{"compound": "Au", "space_group": "Fm-3m", "method": "PET-OMAD-S (machine-learned potential)", "unit cell volume [Å³]": 67.75, "number of atoms in the cell": 4}
{"compound": "uranium iridium platinum silicide (UIrPtSi2)", "space_group": "P4/nmm", "method": "r2SCAN", "unit-cell volume [Å³]": 172.2, "number of atoms in the cell": 10}
{"compound": "Pb2Sn2Se2STe", "space_group": "Pmmm", "method": "optB86b-vdW", "unit cell volume [Å³]": 229.3, "number of atoms in the cell": 8}
{"compound": "Sn2STe", "space_group": "P4/mmm", "method": "SevenNet-l3i5 (machine-learned potential)", "volume of the unit cell [Å³]": 115.3, "number of atoms in the cell": 4}
{"compound": "strontium calcium silicide (SrCaSi4)", "space_group": "P-3m1", "method": "LDA", "unit cell volume [Å³]": 127.2, "number of atoms in the cell": 6, "volume per atom [Å³]": 21.21}
{"compound": "PdO2", "space_group": "C2/m", "method": "r2SCAN+rVV10", "unit cell volume (54 atoms) [Å³]": 596.2}
{"compound": "cerium cobalt germanide (CeCoGe3)", "space_group": "I4mm", "method": "r2SCAN", "cell volume V [Å³]": 178.1, "number of formula units Z": 2, "volume per atom [Å³]": 17.81}
{"compound": "Y-Co-Sn compound Y2CoSn8", "space_group": "P4/mmm", "method": "PBE", "conventional cell volume [Å³]": 271.3, "number of formula units Z": 1}
{"compound": "elemental tin", "space_group": "P6_3/mmc", "method": "LDA", "unit cell volume [Å³]": 263.4, "number of atoms in the cell": 8}
{"compound": "P2O5", "space_group": "C2/c", "method": "PBEsol", "unit cell volume [Å³]": 266.8, "number of formula units Z": 4}
{"compound": "Si3GeSn2", "space_group": "Imm2", "method": "PBE", "unit cell volume (12 atoms) [Å³]": 310.9}
{"compound": "caesium manganese bromide", "space_group": "P6_3/mmc", "method": "LDA", "remark": "not the ground state", "volume of the conventional unit cell [Å³]": 295.9, "number of formula units Z": 2}
{"compound": "Cs2SnCl3I", "space_group": "I4mm", "method": "PBEsol", "unit cell volume (Z = 2) [Å³]": 553.0}
{"compound": "HfPt2SSe5", "space_group": "P3m1", "method": "r2SCAN+D3(BJ)", "cell volume (9 atoms) [Å³]": 198.9}
{"compound": "BaPbTiSnO6", "space_group": "F-43m", "method": "LDA", "unit cell volume [Å³]": 511.7, "number of formula units Z": 4, "volume per atom [Å³]": 12.79}
{"compound": "Nb5Co3", "space_group": "Cmmm", "method": "r2SCAN", "cell volume V [Å³]": 247.0, "number of atoms in the cell": 16, "volume per atom [Å³]": 15.44}
{"compound": "iron palladium nickel silicide (Fe3Pd4Ni2Si3)", "space_group": "P-3m1", "method": "PBE", "unit cell volume (12 atoms) [Å³]": 157.0}
{"compound": "strontium vanadium oxide (SrV4O10)", "space_group": "P-1", "method": "r2SCAN+U", "volume of the unit cell (Z = 2) [Å³]": 385.5}
{"compound": "beta-dialuminium titanium pentaoxide", "method": "r2SCAN", "cell volume (Z = 4) [Å³]": 324.7}
{"compound": "rock-salt burnt lime", "space_group": "Fm-3m", "method": "revTPSS", "unit cell volume [Å³]": 112.5, "number of atoms in the cell": 8, "volume per atom [Å³]": 14.06}
{"compound": "SnGe3P4", "space_group": "C2/m", "method": "rev-vdW-DF2", "unit cell volume [Å³]": 736.0, "number of atoms in the cell": 32}
{"compound": "Mo-Pd-Pt compound MoPdPt14", "space_group": "P4/mmm", "method": "r2SCAN", "unit cell volume [Å³]": 243.7, "number of atoms in the cell": 16, "volume per atom [Å³]": 15.23}
{"compound": "potassium sodium calcium iodide (K2NaCaI5)", "space_group": "Cmc2_1", "method": "r2SCAN+rVV10", "volume of the conventional unit cell (Z = 4) [Å³]": 1448, "volume per atom [Å³]": 40.22}
{"compound": "Cs2NbCl6", "space_group": "Fm-3m", "method": "r2SCAN+rVV10", "unit cell volume (Z = 4) [Å³]": 1068}